Simulation summary

Within r2SCAN, BeAl₂SiN₄ (I4̄2m, No. 121) (T = 600 K) is found to have a cutoff frequency for 50% of the phonon heat transport of 200 cm⁻¹ and a cutoff frequency for 90% of the phonon heat transport of 393 cm⁻¹.
Sr2GeN2 (Cmce) was studied in r2SCAN, where its elastic constant C11 equals 114 GPa, its elastic constant C12 equals 42.4 GPa, its elastic constant C13 equals 31.2 GPa, its elastic constant C22 equals 141 GPa, its elastic constant C23 equals 41.7 GPa and its elastic constant C33 equals 123 GPa.
the magnesium cadmium oxide Mg₃CdO₄ (Cmmm, No. 65) (under 15 GPa) was studied in r2SCAN, where its lowest ω_opt(Γ) (< 0 if imaginary) equals 172.2 cm⁻¹, its mean κ_lat (T = 300 K) equals 17.36 W/mK and its isotopically pure lattice thermal conductivity κ_pure at room temperature, averaged over x, y and z equals 18.30 W/mK.
Within r2SCAN with HSE06 band edges, a Te-site vacancy in Cu₂Ga₂TeS₃ (C2, No. 5) (at the allowed chemical potentials that minimize its formation energy) (remark: further charges may be stable) is found to have a midgap formation energy of 1.70 eV.
the Co-Rh-Ir compound CoRhIr₂ (I4̄m2, No. 119) was studied in r2SCAN, where its ρλ along the worst axis equals 13.9 ×10⁻¹⁶ Ω m².
Within r2SCAN + spin-orbit coupling, the Fe-Pd-Pt compound FePdPt₂ (P4/mmm, No. 123) is found to have a magnetocrystalline anisotropy K of 11.2 MJ/m³, a magnetic anisotropy energy (MAE) of 4.0 meV per magnetic atom, a magnetic anisotropy field HK of 34 T, a hardness parameter κ of 4.52, a theoretical maximum energy product of 136 kJ/m³ and a spin magnetisation of 0.83 T.
BaPr2CoS5 (I4/mcm) was studied in r2SCAN, where its effective mass of electrons in the (001) plane equals 2.3 m_e and its electron effective mass along the c axis equals 1.7 m_e.
Within r2SCAN, the praseodymium niobium oxide PrNb₃O₉ (P2₁/c, No. 14) is found to have an elastic constant C46 of -2.8 GPa.
Within HSE06, PbFe2(AsO4)2(OH)2 (C2/m) is found to have a largest absolute integrated magnetization in any Fe atomic sphere of 4.04 μB.
Within r2SCAN+rVV10, the Ni (111)/LaB₆ (111) (calcium hexaboride type) interface is found to have an interfacial distance of 1.57 Å.
Within r2SCAN, zirconium digermanide (ZrGe₂) (Cmcm, No. 63) is found to have an E_form of -0.6 eV/atom.
The (0 0 1) surface plane of Tl₂CeP₂S₇ (P2₁/c, No. 14) (outermost layer S, subsurface S and Tl) was studied in r2SCAN+rVV10, where its m_loc of the uppermost Ce sites equals 0.99 μB.
Na2AgSnCl6 (R3) was studied in r2SCAN+rVV10, where its T_lum (film thickness 10 nm) equals 95 %, its hyperbolic bandwidth equals 0.15 eV and its average interband ε₂ between 800 and 2500 nm equals 0.04.
NaCuMnTeSe (P3m1, No. 156) (3/3 superlattice) was studied in HSE06, where its ρ equals 4.847 g/cm³, its average nearest-neighbor distance equals 2.713 Å, its lattice parameter along the a axis equals 4.291 Å, its unit-cell parameter c equals 22.44 Å, its average nearest-neighbor distance around Te (CN = 4) equals 2.691 Å and its average nearest-neighbor distance around Se (CN = 4) equals 2.607 Å.
Within r2SCAN, YPdZnGe2 (I-4m2) is found to have an elastic constant C11 of 173 GPa, an elastic constant C12 of 62.2 GPa, an elastic constant C13 of 80.6 GPa, an elastic constant C33 of 188 GPa, an elastic constant C44 of 54.6 GPa and an elastic constant C66 of 38.6 GPa.
Y2IrSi (Amm2) was studied in r2SCAN, where its ε1 at 633 nm equals -3.8 and its imaginary part of the relative permittivity at 633 nm equals 18.
BaBiBS₄ (C2/m, No. 12) was studied in r2SCAN (remark: has imaginary modes; without LO-TO splitting), where its highest Γ-point phonon frequency equals 906 cm⁻¹.
Within r2SCAN, the cesium sodium hydride Cs₂Na₃H₅ (C2/m, No. 12) is found to have a distance to the convex hull of 32 meV/atom, an atomization energy per atom of 1.87 eV/atom and a ρ of 2.62 g/cm³.
Within r2SCAN+rVV10, CH₅FO₄PSc (P2₁2₁2₁, No. 19) is found to have a modulus of rigidity of 27.6 GPa, a Young's modulus of elasticity of 59.8 GPa, a Poisson's ratio (μ) of 0.08, a ρ of 2.29 g/cm³, an incompressibility K of 23.1 GPa and a Ranganathan–Ostoja-Starzewski anisotropy index of 1.3.
Conduction-band electrons in Ag₂HgGeTeS₃ (Cm, No. 8) was studied in r2SCAN + spin-orbit coupling (remark: The undoped crystal's own electrons and holes change the coefficient by 10 μV/K or more up to 10¹⁸ per cm³ at 600 K and up to 10¹⁹ at 900 K, and the second set's often at heavier doping and lower temperature too. Those values hang on the gap, and on giving electrons and holes the same relaxation time. r2SCAN usually makes a gap too narrow. HSE06 gives these bands a gap of 0.80 eV), where its Seebeck coefficient at 900 K and a carrier concentration of 1e+18 cm⁻³ equals -107 uV/K, its Seebeck coefficient at 900 K and a carrier concentration of 1e+19 cm⁻³ equals -142 uV/K and its Seebeck coefficient at 900 K and a carrier concentration of 1e+20 cm⁻³ equals -101 uV/K.
the Ca-Pt-Al compound CaPtAl₂ (Cmcm, No. 63) was studied in r2SCAN, where its number of 5d electrons per platinum atom in filled states equals 9.1, its mean energy of the filled platinum 5d states measured from the Fermi level equals -4.10 eV, its number of 3p electrons per aluminum atom in filled states equals 2.4 and its mean energy of the filled aluminum 3p states measured from the Fermi level equals -2.98 eV.
C2H10N2Nd2O16S4 (P-1) was studied in HSE06 (remark: 4f levels left out), where its theoretical minimum direct energy gap equals 7.70 eV.
the IrTe₂/ML PtS₂ junction was studied in r2SCAN+rVV10, where its ideal work of separation (unrelaxed) equals 0.342 J/m², its interlayer distance equals 3.12 Å and its work function Φ of the contact equals 5.13 eV.
Tl2PdF8 (C2/m) was studied in r2SCAN shifted to the HSE06 gap, where its theoretical E_onset − Eg equals 0.23 eV, its direct absorption onset at α = 10 μm⁻¹ equals 2.87 eV, its α_dir(589 nm) equals 1.2 per μm and its photovoltaic efficiency limit of a 0.5 μm film from direct optical transitions equals 19.7 %.
Within r2SCAN, the iron gallium boride Fe₄Ga₄B (P4/mcc, No. 124) (remark: the magnetic order is undecided) is found to have a magnetic moment of 1.0 μ_B/atom.
crystalline RuW on amorphous HfSiO4 was studied in r2SCAN with HSE06 band edges (remark: a learned potential made the glass; doubtful), where its ΦBp equals 4.349 eV.
Within a dielectric-dependent hybrid + spin-orbit coupling, the K₀.₅Na₀.₅NbO₃/BiScO₃ interface on a (001) KSbO₃ substrate is found to have a valence band offset of K₀.₅Na₀.₅NbO₃ with respect to BiScO₃ of -0.670 eV, a theoretical bandgap of K₀.₅Na₀.₅NbO₃ of 3.006 eV and a theoretical bandgap of BiScO₃ of 3.568 eV.
Within r2SCAN + spin-orbit coupling, MoCoPt6 (C2/m) is found to have a mL(Co) with the spin axis along [1 0 −0.88] of 0.065 μB.
Ba₄B₂O₆BrCl (P3m1, No. 156) was studied in HLE16, where its average electronic part of the relative permittivity equals 2.684, its isotropically averaged refractive index n(λ → ∞) equals 1.638 and its birefringence (ne − no) equals -0.061.
the lithium scandium telluride LiSc₂Te₃ (Immm, No. 71) was studied in r2SCAN+rVV10, where its 400–700 nm absorption cross section per volume of a sphere in water in the small-particle limit equals 7.5 μm²/μm³ and its 700–1350 nm absorption cross section per volume of a sphere in water in the small-particle limit equals 9.3 μm²/μm³.
NaIO2F2 (Cmcm) was studied in r2SCAN, where its vib. free energy (50 K) equals 53 meV/atom, its vib. free energy (100 K) equals 49 meV/atom, its vib. free energy (200 K) equals 34 meV/atom, its vib. free energy (298 K) equals 10 meV/atom, its vib. free energy (600 K) equals -102 meV/atom and its vib. free energy (1000 K) equals -308 meV/atom.
Within r2SCAN + spin-orbit coupling, electrons in HgGa4P4Se (R3m) is found to have a Seebeck coefficient at room temperature and a carrier concentration of 1e+18 cm⁻³ of -230 uV/K, a Seebeck coefficient at room temperature and a carrier concentration of 1e+19 cm⁻³ of -118 uV/K, a Seebeck coefficient at room temperature and a carrier concentration of 1e+20 cm⁻³ of -112 uV/K and a Seebeck coefficient at room temperature and a carrier concentration of 1e+21 cm⁻³ of -45 uV/K.